[r²SCAN] La2Ir3PdGe4 in P-4m2, 193Ir Mössbauer spectrum: average Mössbauer isomer shift (IS) referenced to iridium metal = 0.39 mm/s